SrHfF6 in Fm-3m was studied in r²SCAN, where its energy above hull equals 51 meV/atom, its cohesive energy equals 5.81 eV/atom, its density equals 3.66 g/cm³ and its formation energy with spin-orbit coupling equals -4.130 eV/atom.

PbN2I2 in C2/m was studied in r2SCAN+rVV10, where its energy above hull equals 16 meV/atom, its cohesive energy equals 3.56 eV/atom, its density equals 4.58 g/cm³ and its formation energy with spin-orbit coupling equals -0.390 eV/atom.

Within r2SCAN+rVV10, K2Pr4O2Cl9 in P2_1/m (remark: 4f levels left out) is found to have an energy above hull of 46 meV/atom, a density of 3.81 g/cm³ and a net moment without 4f moments of 1 μB per formula unit.

Within r2SCAN+U+rVV10, NaAgCuBr5 in C2/c is found to have an energy above hull of 81 meV/atom and a density of 4.41 g/cm³.

Within r2SCAN+rVV10, CdZnTeSe in I2_12_12_1 is found to have an energy above hull of 44 meV/atom, a cohesive energy of 2.68 eV/atom, a density of 5.68 g/cm³ and a formation energy with spin-orbit coupling of -0.624 eV/atom.

Within r²SCAN, AcZrSbO6 in P-31c is found to have an energy above hull of 35 meV/atom, a cohesive energy of 6.14 eV/atom, a density of 6.51 g/cm³ and a formation energy with spin-orbit coupling of -2.937 eV/atom.

Within r²SCAN, Ba4TbSbO8 in Cmmm (remark: 4f levels left out) is found to have an energy above hull of 0.0 meV/atom, a density of 6.62 g/cm³ and a formation energy with spin-orbit coupling of -2.899 eV/atom.

Within r2SCAN+rVV10, KGaI2 in Cm is found to have an energy above hull of 109 meV/atom, a cohesive energy of 2.68 eV/atom, a density of 3.85 g/cm³ and a formation energy with spin-orbit coupling of -0.950 eV/atom.

Cs2US3 in C2/m was studied in r2SCAN+rVV10, where its energy above hull equals 0.0 meV/atom, its cohesive energy equals 4.48 eV/atom, its density equals 5.11 g/cm³ and its formation energy with spin-orbit coupling equals -1.676 eV/atom.

CaLaMo2O8 in I-4 was studied in r2SCAN+U, where its energy above hull equals 30 meV/atom and its density equals 5.06 g/cm³.

Within r2SCAN+U+rVV10, Fe(O2)F2 in P-1 is found to have an energy above hull of 199 meV/atom and a density of 3.10 g/cm³.

Within r²SCAN, Na3Rh2VSe6 in C2/m is found to have an energy above hull of 28 meV/atom, a cohesive energy of 3.75 eV/atom and a density of 5.37 g/cm³.

Within r²SCAN, Sr2LaIr in P3m1 is found to have an energy above hull of 51 meV/atom, a cohesive energy of 4.01 eV/atom, a density of 5.12 g/cm³ and a formation energy with spin-orbit coupling of -0.319 eV/atom.

Within r²SCAN, CaB2S4 in Cccm is found to have an energy above hull of 0.0 meV/atom, a cohesive energy of 4.81 eV/atom and a density of 2.50 g/cm³.

Within r²SCAN, dittmarite-type KMgPO4·H2O is found to have an energy above hull of 0.0 meV/atom, a cohesive energy of 4.71 eV/atom and a density of 2.69 g/cm³.

Within r2SCAN+U, Bi3WO7 in C2 is found to have an energy above hull of 80 meV/atom and a density of 9.38 g/cm³.